Within r2SCAN+SOC, electron carriers in HgSnS [No. 156] (remark: The undoped crystal's own electrons and holes change the coefficient by 10 μV/K or more up to 10¹⁹ per cm³ at 600 K and up to 10¹⁹ at 900 K, and the second set's often at heavier doping and lower temperature too. Those values hang on the gap, and on giving electrons and holes the same relaxation time. r2SCAN usually makes a gap too narrow. HSE06 gives these bands a gap of 0.62 eV) is found to have a highest power factor over relaxation time (with a coefficient of at least 100 microvolt per K, 600 K) of 37 ×10¹⁰ W/(m K² s).